Simulation summary

SrZrGeO₅ in C2/c | HSE | calculated Eg (direct): 5.52 eV
Li₇CoN₄ in P4₂/nmc | r²SCAN | mn* parallel to the (001) plane: 1.3 m0 | effective mass of electrons along the crystallographic c axis: 11 m0
MgCu₂SiSSe₃ (010) surface in Cm, slab thickness = 11.9 Å | HSE | surface ionization potential (IP): 6.22 eV
AlPSe₄ in P-42c | r²SCAN+rVV10 | Vzz at the Al nucleus: -0.92 ×10²¹ V/m² | electric field gradient asymmetry η at the aluminum nucleus: 0.05 | abs(CQ) for Al: 3.25 MHz | highest NQR transition frequency for Al: 0.975 MHz | Vzz at the P nucleus: 0.47 ×10²¹ V/m² | electric field gradient asymmetry η at the phosphorus nucleus: 0.73
MgAl₂TiO₆ in R3 | AM05 (remark: doubtful: it includes the strain energy of another functional's geometry) | formation enthalpy: -2.98 eV per atom
ScCu₃Ga₂ in P6₃/mmc | r²SCAN | tensile strain at maximum stress: 8 % | theoretical tensile strength along c: 9.34 GPa
tin monoarsenide in P6₃/mmc | DFT-LDA | density of electronic states g(E) within roughly 0.2 eV on either side of the Fermi level: 0.222 states/eV per atom | average band velocity magnitude at EF: 6.279 10⁵ m/s
TaNbZn2 in P4/mmm | r²SCAN | density of states at the Fermi level: 0.41 per eV per atom